Al₄SiC₄ (P6₃mc, #186), under biaxial strain of +1.5% in the (0001) plane, other dimensions fixed by PET-OMAD-S (machine-learned potential) -> min. optical phonon freq. at Γ (imag. as negative) 79.41 1/cm
Cd₃ZnS₂Te₂ (P3m1, #156), under an applied pressure of 6 GPa by r2SCAN meta-GGA -> min. optical phonon freq. at Γ (imag. as negative) 10.92 1/cm
ordered W₀.₅Mo₀.₅C (Pmm2, #25) by HISS -> min. optical phonon freq. at Γ (imag. as negative) 211.6 1/cm
NaLi₂BiBr₆ (R3̄, #148) by DFT (PBEsol) -> min. optical phonon freq. at Γ (imag. as negative) 48.47 1/cm, ⟨ε∞⟩ 3.819, static refractive index n(0) averaged over directions 1.954, signed birefringence (nε − nω) -0.227